## tetragonal BaMoO4
vdW-DF-C09 results
unit-cell volume: 391.3 Å³
number of formula units Z: 4

## Sr3MgCdAs2Se2 [P63mc]
r2SCAN+rVV10 results
unit-cell volume: 496.4 Å³
number of formula units Z: 2

## ScRuPtSn [I-4m2]
HSE results
unit-cell volume: 133.0 Å³
number of formula units Z: 2

## CoSbO2I [P21/m]
r2SCAN+U+rVV10 results
unit-cell volume (10 atoms): 202.4 Å³

## Ru3Co2Al5 [R-3m]
MACE-MPA-0 (machine-learned potential) results
unit-cell volume (hexagonal axes, Z = 3): 385.2 Å³

## LiNa2CuO2 [I4/mmm]
SevenNet-l3i5 (machine-learned potential) results
unit-cell volume (Z = 2): 171.6 Å³

## CuCoSnTe4 [Imma]
r²SCAN results
unit-cell volume: 732.3 Å³
number of atoms in the cell: 28

## Cr6ZnGeC2 [P4/mmm]
MACE-MPA-0 (machine-learned potential) results
unit-cell volume (Z = 1): 114.0 Å³

## SiGe [Ama2]
GGA-PBEsol results
unit-cell volume: 343.2 Å³
number of formula units Z: 8

## HgMg3S3Se [P3m1]
PET-OMat-S (machine-learned potential) results
unit-cell volume: 199.7 Å³
number of formula units Z: 1
volume per atom: 24.97 Å³

## SrLa2NiS2 [Cmcm]
r²SCAN results
unit-cell volume (24 atoms): 614.4 Å³

## MnTi2O4 [P41]
r2SCAN+U results
unit-cell volume (Z = 4): 324.5 Å³

## Ca3Mn7BC [P-3m1]
GGA-PBE results
unit-cell volume (Z = 2): 369.8 Å³
volume per atom: 15.41 Å³

## Cu2PSe4F [C2/m]
r2SCAN+rVV10 results
unit-cell volume (Z = 20): 3432 Å³

## MnVO4 [P-1]
r2SCAN+rVV10 results
unit-cell volume (Z = 2): 118.1 Å³

## Li2S [P63/mmc]
GGA-PBEsol results
unit-cell volume (Z = 2): 91.82 Å³
volume per atom: 15.30 Å³

## beta-PbF2
GGA-PBEsol results
unit-cell volume (12 atoms): 204.6 Å³

## CaGa2As2 [R-3m]
PET-OMAD-S (machine-learned potential) results
unit-cell volume (hexagonal axes): 339.1 Å³
number of atoms in the cell: 15

## TiAl3-type TaPd3
r²SCAN results
unit-cell volume: 121.4 Å³
number of atoms in the cell: 8

## Pb4SnSe3Te2 [R3m]
MACE-MPA-0 (machine-learned potential) results
unit-cell volume (hexagonal axes, 30 atoms): 950.4 Å³

## Sr16AuZr7O32 [P-1]
r2SCAN0 results
unit-cell volume: 845.6 Å³
number of formula units Z: 1

## tetragonal PbTiO3
r²SCAN results
unit-cell volume: 64.37 Å³
number of formula units Z: 1

## TlThN [P4/nmm]
r²SCAN results
unit-cell volume: 142.3 Å³
number of atoms in the cell: 6

## Ti2ON2 [P1]
HSE results
unit-cell volume (40 atoms): 414.4 Å³